DFT results

* Cu2ZnSiSeS3 (Cm): r²SCAN Frohlich mass (hole) 0.86 m_e, Frohlich mass (electron) 0.22 m_e
* Sc2WO6 (P4_2/mnm): r²SCAN Frohlich mass (hole) 2.1 m_e, Frohlich mass (electron) 2.4 m_e
* ordered Hf0.5Zr0.5O2 (Cmmm): r²SCAN Frohlich mass (hole) 2.0 m_e, Frohlich mass (electron) 1.2 m_e
* CuBeGaSe3 (Cm): r²SCAN Frohlich mass (hole) 1.4 m_e, Frohlich mass (electron) 0.16 m_e
* Ba3SiO5 (I4/mcm): r²SCAN Frohlich mass (hole) 2.1 m_e, Frohlich mass (electron) 2.3 m_e
* wurtzite-stannite Cu2CdGeS4 (Pmn2_1): r²SCAN Frohlich mass (hole) 0.90 m_e, Frohlich mass (electron) 0.15 m_e
* CaZnP (C2/m): r²SCAN Frohlich mass (hole) 1.1 m_e, Frohlich mass (electron) 0.58 m_e